GGA-PBEsol predicts that CaSn$_{2}$Ge$_{2}$ (calcium tin germanide) (P-3m1, No. 164) has a lowest zone-center optical phonon frequency (negative if imaginary) of 72.70 cm-1, an e-ph resistivity at room temperature (I ∥ ab) of 26.54 micro-ohm cm, a 300 K lattice-scattering resistivity along c of 62.80 micro-ohm cm, a λ of 0.500 and a 300 K electron mean free path of 7.943 nm.
PET-MAD-S 1.6 (machine-learned potential) predicts that 2H-gallium antimonide ([1-100]–[11-20] shear strain: +1.12%) has a lowest zone-center optical phonon frequency (negative if imaginary) of 49.93 cm-1.
GGA-PBE predicts that L12 TiPd$_{3}$ (Pm-3m, No. 221) (in the TiZn$_{3}$ lattice) has a lowest zone-center optical phonon frequency (negative if imaginary) of 133.3 cm-1.
GGA-PBEsol gives intermetallic Mo$_{2}$Al$_{3}$ (I4/mmm, No. 139) a lowest zone-center optical phonon frequency (negative if imaginary) of 139.3 cm-1.
GGA-PBE gives delafossite copper indium oxide (external pressure of 1.5 GPa) a lowest zone-center optical phonon frequency (negative if imaginary) of 122.8 cm-1.
GGA-PBEsol predicts that KAsS$_{2}$ (R-3m, No. 166) has a lowest zone-center optical phonon frequency (negative if imaginary) of 57.11 cm-1.
GGA-PBEsol predicts that MgBe$_{2}$N$_{2}$ (magnesium beryllium nitride) (P-3m1, No. 164) (under uniaxial strain of -0.5% in the [0001] direction) has a lowest zone-center optical phonon frequency (negative if imaginary) of 328.0 cm-1, a lattice thermal conductivity (κ$_{xx}$ + κ$_{yy}$ + κ$_{zz}$)/3 at room temperature of 42.65 W/m-K, a basal-plane (⊥ c) lattice thermal conductivity at room temperature of 48.75 W/m-K, a c-axis phonon thermal conductivity κ$_{ph}$ at room temperature of 30.44 W/m-K and a Tr(κ$_{L}$)/3 at room temperature with zero isotopic mass variance of 44.77 W/m-K.
LDA predicts that CaCuO$_{2}$ (calcium copper oxide) (P4/mmm, No. 123) has a lowest zone-center optical phonon frequency (negative if imaginary) of 120.7 cm-1.